Computed values

1. SrAl2SiO3N2 (P212121), (001) surface, ending in O over SrAlO: r²SCAN occupied surface-state energy relative to the VBM 0.57 eV, energy of the lowest unoccupied surface state below the CBM 0.76 eV, isotropic surface stress f (tensile positive) 0.3 N/m
2. Rb2B12H12 (Fm-3), (110) surface, ending in H (out of B2H3) over 2 H, B, B2H2 (out of B2H3) and B2H: r²SCAN occupied surface-state energy relative to the VBM 0.35 eV, isotropic surface stress f (tensile positive) 0.0 N/m
3. olivine-type Tm₂ZnS₄ (110), terminated by 2 S over ZnS₂: r²SCAN (remark: 4f levels left out) occupied surface-state energy relative to the VBM 0.38 eV, isotropic surface stress f (tensile positive) 0.6 N/m
4. ordered GeSe₀.₅S₀.₅ (110) (Pmc2₁), terminated by SeS over Ge: r2SCAN+rVV10 occupied surface-state energy relative to the VBM 0.18 eV, isotropic surface stress f (tensile positive) 0.1 N/m
5. CsNiI3 (P63/mmc), (11-20) surface, ending in I over CsNiI: r2SCAN+U+rVV10 occupied surface-state energy relative to the VBM 0.20 eV, isotropic surface stress f (tensile positive) -0.1 N/m
6. Sr₂Ca(BO₃)₂ (201̄) (C2/m), terminated by O over B: r²SCAN occupied surface-state energy relative to the VBM 0.27 eV, isotropic surface stress f (tensile positive) -0.8 N/m
7. KNd₂CuS₄ (potassium neodymium copper sulfide) (Cmcm), (001)-oriented surface, terminated by half a plane of KCuS over S: r²SCAN (remark: 4f levels left out) occupied surface-state energy relative to the VBM 0.51 eV, isotropic surface stress f (tensile positive) 0.0 N/m
8. Al₂(SeO₃)₃ (101̄0) (P6₃/m), terminated by O over Se and 2 O: r²SCAN occupied surface-state energy relative to the VBM 1.33 eV, energy of the lowest unoccupied surface state below the CBM 0.15 eV, isotropic surface stress f (tensile positive) -0.5 N/m
9. ordered SrTe₀.₇₅Se₀.₂₅ (010) (P2/c), terminated by Sr₂Te₂ over Sr₂TeSe: r2SCAN+rVV10 occupied surface-state energy relative to the VBM 0.49 eV, isotropic surface stress f (tensile positive) 0.6 N/m
10. celestine (SrSO4) (Pnma), (001) surface, ending in O over O and Sr: r²SCAN occupied surface-state energy relative to the VBM 0.33 eV, energy of the lowest unoccupied surface state below the CBM 0.26 eV, isotropic surface stress f (tensile positive) 1.2 N/m
11. BaSi₆ON₈ (110) (Imm2), terminated by half a plane of Ba over N: r²SCAN occupied surface-state energy relative to the VBM 0.24 eV, energy of the lowest unoccupied surface state below the CBM 1.24 eV, isotropic surface stress f (tensile positive) -0.4 N/m
12. Ba₂CrO₄ (barium chromium oxide) (P2₁/c), (001)-oriented surface, terminated by Ba over O, pattern: 2 of 2 that end so: r2SCAN+U occupied surface-state energy relative to the VBM 0.12 eV, isotropic surface stress f (tensile positive) 0.5 N/m
13. Rb4CuSi2O7 (P-1), (10-1) surface, ending in Rb over Rb and 2 O: r²SCAN occupied surface-state energy relative to the VBM 0.12 eV, isotropic surface stress f (tensile positive) 0.4 N/m
14. Sr₄Nb₂O₉ (strontium niobium oxide) (P6₃/m), (101̄0)-oriented surface, terminated by 2 Sr (out of Sr₂Nb₂) over 2 O, O, O, 2 Nb (out of Sr₂Nb₂) and 2 O: r²SCAN occupied surface-state energy relative to the VBM 0.44 eV, energy of the lowest unoccupied surface state below the CBM 0.95 eV, isotropic surface stress f (tensile positive) 0.7 N/m
15. Cs2CoF6 (Fm-3m), (331) surface, ending in 2 F over Cs: r2SCAN+U occupied surface-state energy relative to the VBM 0.34 eV, isotropic surface stress f (tensile positive) 0.1 N/m
16. farringtonite (Mg₃(PO₄)₂), (011)-oriented surface, terminated by O over Mg, O, P and O: r²SCAN occupied surface-state energy relative to the VBM 1.07 eV, isotropic surface stress f (tensile positive) 0.9 N/m